Calculated properties

When InNbO4 (C2/m) is calculated with r²SCAN shifted to the HSE06 gap, the threshold energy for direct absorption of 1 per micrometer is 5.45 eV, the computed onset–gap separation (E_onset − E_gap) is 0.39 eV, the threshold energy for direct absorption of 10 per micrometer is 5.62 eV, the optical absorption coefficient for vertical transitions at a wavelength of 589 nm is 0.00 per μm and the η_max of an ideal 0.5 μm thick solar cell (direct transitions only) is 0.0 %.
We ran r2SCAN meta-GGA on PtCuAl (Ama2) and found that its density of states within about 0.2 eV of the Fermi energy is 0.320 states/eV per atom, its direction-averaged Drude plasma frequency is 7.097 eV and its mean ρ0 × λ over crystal directions is 8.878 10⁻¹⁶ Ω m².
We ran WC on LaY5Mo2O12 (P1) and found that its max. atomic spin moment ms is 2.342 μB.
We ran r²SCANh on hexagonal La₃CuPbSe₇ (P6₃, no. 173) and found that its computed energy gap is 1.15 eV.
We ran r²SCAN with spin–orbit coupling on HoN (Fm-3m) (remark: The undoped crystal's own electrons and holes change the coefficient by 10 μV/K or more up to 10¹⁹ per cm³ at 600 K and up to 10²⁰ at 900 K, and the second set's often at heavier doping and lower temperature too. Those values, of which some even have their sign reversed, hang on the gap, and on giving electrons and holes the same relaxation time. r2SCAN usually makes a gap too narrow. In the DFT code and without spin-orbit coupling, HSE06 gives these bands a gap of 0.89 eV) and found that its 300 K thermoelectric power (TEP) without doping is -359 μV/K, its 600 K thermoelectric power (TEP) without doping is -207 μV/K and its 900 K thermoelectric power (TEP) without doping is -143 μV/K.
When monoclinic C₂H₁₀N₂O₁₂S₄Zn₃ (C2/c, no. 15) is calculated with r²SCAN+rVV10 shifted to the HSE06 gap, the static refractive index n(0) is 1.68, the electronic part of the relative permittivity (εel) is 2.82, the index of refraction at 589 nm is 1.70, the Δn (long-wavelength limit) is 0.038, the optical anisotropy Δn (589 nm) is 0.039 and the Abbe's number is 52.
When tetragonal Na₃PaF₈ (I4/mmm, no. 139) is calculated with r2SCAN meta-GGA, the mean atoms-in-molecules (AIM) basin volume for Na is 8.1 Å3, the mean atoms-in-molecules (AIM) basin volume for Pa is 14.7 Å3 and the mean atoms-in-molecules (AIM) basin volume for F is 14.9 Å3.
We ran r2SCAN meta-GGA on the (100) surface of orthorhombic CrRu₃O₈ (Cmmm, no. 65) and found that its work function φ is 5.93 eV.